Computed values

At the DFT-HSE06 level, Sb on Si's site next to Zn on Si's site in diamond cubic Si (space group Fd-3m) (remark: shallow levels aren't counted) shows a max. stable charge state of 0 e and a lower limit of the stable charge-state range of -1 e.

At the DFT-HSE06 level, the F-Al pair (F(O)–Al(Si)) in alpha-quartz SiO2 (space group P3221) (remark: shallow levels aren't counted) shows a max. stable charge state of 1 e and a lower limit of the stable charge-state range of -2 e.

At the DFT-HSE06 level, a Ga vacancy defect (v(Ga)) in beta-Ga2O3 (remark: v_Ga(+2) can rearrange into a lower defect; the host may rearrange around v_Ga(+2); v_Ga can rearrange into a lower defect; shallow levels aren't counted) shows a max. stable charge state of 2 e.